Task: estimate the DD-RSH-CAM result for TeSe$_2$ in C2, No. 5.
Answer: theoretical widest gap near the Fermi level 1.052 eV and theoretical gap between filled and empty levels 1.052 eV

Task: estimate the r2SCAN with spin–orbit coupling result for RbInS$_2$O$_8$ in C2/m, No. 12.
Answer: valence spin splitting 0.00 meV, valence spin splitting coefficient α 0.00 eV Å, conduction spin splitting 0.00 meV and conduction spin splitting coefficient α 0.00 eV Å

Task: estimate the AM05 result for Sb substituting for Si in Mg$_2$SiO$_4$ in P-3m1, No. 164 (on 1 of 6 sublattice sites).
Answer: net spin moment of the cell 0.999 μB and largest spin moment on one atom 0.219 μB

Task: estimate the BLYP result for intermetallic BaCaIrZn$_6$ in P3m1, No. 156 (remark: doubtful: it includes the strain energy of another functional's geometry).
Answer: energy of mixing from Ca2IrZn6 and Ba2IrZn6 in the P-3m1 structure 50.82 meV/atom

Q: What does r²SCAN give for intermetallic CuZn$_3$ in P6$_3$/mmc, No. 194 (remark: metallic, and in good metals electrons carry most of the heat)?
A: The electronic thermal conductivity by Wiedemann Franz at 300 K is 190 W/(m K), the bulk over shear modulus is 2.03, the longitudinal sound speed is 4.85 km/s, the transverse sound speed is 2.64 km/s, the mean sound speed is 2.95 km/s, the Debye temperature is 372 K and the minimum lattice thermal conductivity is 1.0 W/(m K).

Task: estimate the BEEF-vdW result for intermetallic BaGa in R-3m, No. 166 (uniaxial strain ε = +3% along [11-20]).
Answer: theoretical band gap 0.00 eV

Task: estimate the r2SCAN+rVV10 shifted to the HSE06 gap result for potassium actinium indium sulfide (K$_3$Ac$_2$InS$_6$) in C2/m, No. 12.
Answer: refractive index at 589 nm (perpendicular to the ab plane) 2.18, refractive index at 589 nm (along b) 2.33 and refractive index at 589 nm (along a) 2.33

Task: estimate the r2SCAN+rVV10 result for tantalum vanadium silicide (TaV$_2$Si$_6$) in C222, No. 21 ((001) in-plane biaxial strain of +3%).
Answer: density of states within about 0.2 eV of the Fermi level 0.414 states/eV per atom

Q: What does r2SCAN and r2SCAN+rVV10 give for ordered SiTe$_{0.5}$Se$_{1.5}$ in Cm, No. 8?
A: The largest Pockels coefficient is 0.94 pm/V, the largest n3r is 8.12 pm/V and the largest n3r over the permittivity along the field is 1.80 pm/V.

Task: estimate the r²SCAN result for intermetallic ScZr$_2$Rh in P4mm, No. 99.
Answer: absorption of a small sphere in water (400 to 700 nm) 17 μm²/μm³ and absorption of a small sphere in water (700 to 1350 nm) 4.5 μm²/μm³

Task: estimate the GGA-PBEsol result for YAgPo$_2$ in R-3m, No. 166.
Answer: bulk modulus 53 GPa

Task: estimate the r²SCAN result for intermetallic VCoCuAl in F-43m, No. 216.
Answer: states at the Fermi level per eV per atom of its element (V 3d) 0.34, states at the Fermi level per eV per atom of its element (Co 3d) 0.25, states at the Fermi level per eV per atom of its element (Cu 3d) 0.048 and states at the Fermi level per eV per atom of its element (Al 3p) 0.050

Q: What does EAM (force field) give for intermetallic Ti$_4$Ag$_3$ in I4/mmm, No. 139 (remark: without LO-TO splitting)?
A: The highest zone-center phonon is 256 cm-1.

Q: What does r²SCAN give for an interstitial O atom in zirconium copper germanide (Zr$_3$Cu$_4$Ge$_6$) in I4/mmm, No. 139?
A: The binding energy of one added O atom is 1.34 eV, the volume that one added O atom takes up is 13.2 Å³ and the change of the cell's net moment with one O atom added is 0.00 μB.

Q: What does r²SCAN give for niobium aluminum nitride (Nb$_3$Al$_3$N) in Fd-3m, No. 227?
A: The field gradient Vzz (Nb) is -6.59 ×10²¹ V/m², the field gradient's asymmetry (Nb) is 0.67, the quadrupole coupling size (Nb) is 51.0 MHz, the highest NQR line (Nb) is 8.18 MHz, the field gradient Vzz (N) is -0.11 ×10²¹ V/m² and the field gradient's asymmetry (N) is 0.00.

Q: What does r2SCAN with HSE06 band edges give for Li substituting for Cd in Cd$_3$O$_2$S in Cc, No. 9 (on the 4a site, fractional coordinates 0.06, 0.4, 0.04)?
A: The unpaired electrons (charge 0) is 1 and the unpaired electrons (charge -1) is 0.00.

Task: estimate the vdW-DF3-opt2 result for chromium fluoride (CrF$_6$) in R-3, No. 148.
Answer: lowest optical phonon at the zone centre (negative if imaginary) 87.24 cm⁻¹

Q: What does r2SCAN+rVV10 give for lithium silver mercury antimonide (Li$_5$AgHg$_3$Sb$_4$) in P-43m, No. 215?
A: The magnetic moment is 0.00 μB/atom.

Q: What does r2SCAN with HSE06 band edges give for C on P's site in InAl3P4 in P-43m (in the growth that favours it most)?
A: The formation energy with Fermi level in mid gap is 1.60 eV.

Q: What does r2SCAN+rVV10 give for C$_{21}$H$_{13}$BF$_2$N$_2$S in P-1, No. 2?
A: The energy above hull is 197 meV/atom, the cohesive energy is 5.51 eV/atom and the density is 1.55 g/cm³.

Q: What does r2SCAN+rVV10 give for K2MnU2S6 in C2/m?
A: The states at Fermi level with spin-orbit coupling is 0.21 per eV per atom.

Q: What does GGA-PBE give for rock-salt YbTe?
A: The formation energy is -1.52 eV/atom.

Q: What does r2SCAN+rVV10 give for the (110) surface of HgCs$_2$GeTe$_4$ in I-42m, No. 121 (remark: about 2.0 eV more on a face of like energy)?
A: The surface semilocal electron affinity is 2.54 eV and the surface semilocal ionisation energy is 3.12 eV.

Task: estimate the r2SCAN+U result for silver palladium chromium oxide (AgPdCrO$_4$) in Imma, No. 74 (at T = 300 K).
Answer: median free path (heat carriers) 12 nm, median speed (heat carriers) 2.3 km/s and median lifetime (heat carriers) 6.5 ps

Q: What does r²SCAN give for copper manganese tin sulfide (CuMn$_3$Sn$_2$S$_8$) in R3m, No. 160 (at T = 300 K)?
A: The median free path (heat carriers) is 54 nm, the median speed (heat carriers) is 2.6 km/s and the median lifetime (heat carriers) is 18 ps.

Q: What does r2SCAN+rVV10 give for P-3m1 ThCu2P2(0001) on F-43m InP(111)B?
A: The work of separation is 1.29 J/m², the shortest distance across is 2.32 Å and the interface dipole is 0.335 eV.

Task: estimate the r2SCAN+rVV10 shifted to the HSE06 gap result for lead titanium oxide (PbTiO$_3$) in C2/m, No. 12.
Answer: refractive index at 589 nm (nearly perpendicular to the ab plane) 2.27, refractive index at 589 nm (along b) 2.32 and refractive index at 589 nm (at 8° from a) 2.42
Measurements on PbTiO3 (P4mm) find a refractive index of 2.5637 (at 1152 nm, in the basal plane, 298 K).

Q: What does PBE0 give for Zn substituting for Al adjacent to a missing O atom in corundum (Al$_2$O$_3$)?
A: The transition level above valence band (+2/+1) is 0.60 eV, the transition level above valence band (+1/0) is 4.18 eV and the transition level above valence band (0/-1) is 4.35 eV.

Q: What does r2SCAN with spin–orbit coupling give for electron transport in beta-AlNa$_3$F$_6$ in Immm, No. 71?
A: The Seebeck coefficient at 300 K (doping 1e+18 per cm³) is -426 μV/K, the Seebeck coefficient at 300 K (doping 1e+19 per cm³) is -233 μV/K and the Seebeck coefficient at 300 K (doping 1e+20 per cm³) is -79 μV/K.

Q: What does r²SCAN give for intermetallic ScMg$_2$Ga$_6$ in P6/mmm, No. 191?
A: The formation energy is -0.25 eV/atom.

Q: What does r2SCAN+U give for NaPb2VF8 in P-1?
A: The nearest neighbours (V–F) is 1.93 Å, the nearest neighbours (Na–F) is 2.20 Å and the nearest neighbours (Pb–F) is 2.36 Å.

Q: What does r2SCAN+rVV10 give for intermetallic Mn$_2$PdBi$_2$ in C2/m, No. 12?
A: The magnetic moment is 1.60 μB/atom.